We ran DFT (PBEsol) on Zr3Te in Amm2 and found that its modulus of elasticity in shear is 38 GPa and its Young's modulus is 102 GPa. When CaMnO(AsO₄) in C2/c is calculated with DFT (r2SCAN), the largest site-resolved magnetic moment is 3.12 Bohr magnetons, the μ0M is 0.00 T and the magnetic energy difference ΔE = E_other − EFM (lowest-energy other order) is -17 meV per magnetic atom. We ran r2SCAN+U on InNpCl₅ in C2/c and found that its formation energy per atom is -1.7 eV atom⁻¹. We ran DFT (r2SCAN) on Pd₅P in C2/m and found that its CIELAB lightness is 79, its CIELAB a* is 2, its CIELAB b* is 5 and its C* is 6. When Mo₂TiCrN₄ in Imma is calculated with hybrid DFT (HSE06) (remark: doubtful), the theoretical energy gap is 0.0 eV. When BaAg₃Zn₂ in Cmcm is calculated with DFT (r2SCAN), the bulk resistivity times mean free path along the axis where the product is largest is 32.7 ×10⁻¹⁶ Ω m². We ran DFT (r2SCAN) on CeCoAl in C2/m and found that its elastic stiffness constant C46 is 0.8 GPa. When Cd on the Te site (Cd_Te) in cubic cadmium(II) telluride (optimal growth conditions for forming the defect) is calculated with r2SCAN+rVV10 with HSE06 band edges (remark: further charges may be stable), the midgap formation energy is 1.96 eV. When Mg₄RhPt₂Au in R3̄m is calculated with DFT (r2SCAN), the spectral width of the hyperbolic regime is 0.00 eV and the mean interband ε″ (800–2500 nm) is 22. When HgZnF₅ in C2/c is calculated with DFT (r2SCAN), the bulk resistivity times mean free path along the axis where the product is largest is 83.0 ×10⁻¹⁶ Ω m². We ran r2SCAN+rVV10 on ErBiI₆ in C2 (remark: 4f levels left out) and found that its hull distance is 3 meV/atom, its mass per unit volume is 5.56 g/cm3 and its spin-orbit-corrected formation energy per atom is -1.008 eV atom⁻¹. We ran r2SCAN+rVV10 on C₁₀H₈FNO₄ in P1̄ and found that its NN C–H separation is 1.08 angstrom, its NN O–N separation is 1.24 angstrom, its NN C–O separation is 1.34 angstrom, its shortest C–C distance is 1.35 angstrom and its NN C–F separation is 1.35 angstrom.